Simulation summary

Within PBEsol, Sc3Au2Zn2In2 [Cm] is found to have a Debye temperature from elastic constants of 283.4 K.
Within r²SCAN, SrPd4SbP2 [P4/mmm] is found to have an Im ε_inter at ħω = 0.5 eV of 48, an Im ε_inter at ħω = 0.75 eV of 27, an Im ε_inter at ħω = 1 eV of 22, an Im ε_inter at ħω = 1.25 eV of 15, an Im ε_inter at ħω = 1.5 eV of 11 and an Im ε_inter at ħω = 2 eV of 7.7.
CmNi2Pt3 [P6/mmm] was studied in r²SCAN, where its nearest-neighbour bond length d(Ni–Pt) equals 2.53 Å and its d_NN(Cm–Ni) equals 3.06 Å.
Within r2SCAN with HSE06 band edges, C on the O site in lithium metagermanate [Cmc21] (site 4a: 0 0.37 0.86) (remark: further charges may be stable) is found to have a zero-phonon transition energy for hole capture by the q = -1 defect of 3.02 eV, a Franck–Condon shift for hole capture at charge -1 of 1.05 eV, a mean energy of the phonons coupled to hole capture by a centre of charge -1 of 57 meV, a lower limit of the Huang-Rhys parameter for hole capture at q = -1 of 18.5, a classical NMP hole-capture barrier (initial charge state -1) of 0.92 eV and a peak emission energy E_em for hole capture at charge -1 (if radiative) of 1.97 eV.
CoAlGe [P4/nmm] (-1% biaxial strain in the (110) plane) was studied in HSE06, where its lowest zone-center optical phonon frequency (negative if imaginary) equals 145.6 1/cm.
Within r2SCAN+rVV10 shifted to the HSE06 gap, K3Cu3Ta2S8 [C2/c] is found to have a refractive index at 589 nm nearly normal to the ab plane of 2.22, a n(589 nm) at 7° from the a axis of 2.36 and a b-axis refractive index at 589 nm of 2.46.
Within r²SCAN, Ca2Nb2O7 [P21] (remark: signs depend on the cell's orientation) is found to have a linear EO (Pockels) coefficient r22 of 18.0 pm/V, a linear EO (Pockels) coefficient r32 of 5.56 pm/V, a linear EO (Pockels) coefficient r61 of 5.27 pm/V, a linear EO (Pockels) coefficient r12 of 3.88 pm/V, a linear EO (Pockels) coefficient r43 of 1.86 pm/V and a linear EO (Pockels) coefficient r41 of 0.32 pm/V.
Within r²SCAN, Nb4Al3 [P6/mmm] (remark: metallic, and in good metals electrons carry most of the heat) is found to have an electronic contribution to the thermal conductivity at room temperature (Wiedemann–Franz law) of 15 W/(m·K), a bulk/shear modulus ratio of 1.77, a longitudinal elastic wave velocity (v_l) of 6.73 km s⁻¹, a transverse acoustic velocity of 3.82 km s⁻¹, a mean sound speed of 4.25 km s⁻¹, a Debye temperature θ_D of 495 K and a κ_ph,min of 1.2 W/(m·K).
Within r²SCAN, a (0001) slab of Sc4SeS2 [R-3m] (terminated by Sc over S) is found to have a half the trace of the surface stress tensor (tensile positive) of 0.6 N/m.
Within r2SCAN+U, Na4CoTeO6 [P2/c] (at 300 K) is found to have a wavenumber below which modes carry 50% of the heat in a polycrystal with 100 nm grains of 71 1/cm and a wavenumber below which modes carry 90% of the heat in a polycrystal with 100 nm grains of 225 1/cm.
Within r²SCAN, Ba2Ag2Au15 [R-3m] is found to have an Im ε_inter at ħω = 0.5 eV of 146, an Im ε_inter at ħω = 0.75 eV of 66, an Im ε_inter at ħω = 1 eV of 29, an Im ε_inter at ħω = 1.25 eV of 20, an Im ε_inter at ħω = 1.5 eV of 17 and an Im ε_inter at ħω = 2 eV of 10.
PdAu5Bi4 [I4] was studied in r²SCAN, where its plasma energy equals 5.13 eV, its RMS Fermi velocity equals 7.30 ×10⁵ m/s, its ρ·λ equals 14.5 ×10⁻¹⁶ Ω m², its smallest intraband plasma frequency equals 4.61 eV, its largest principal plasma frequency equals 6.05 eV and its ρλ product along the best axis equals 10.7 ×10⁻¹⁶ Ω m².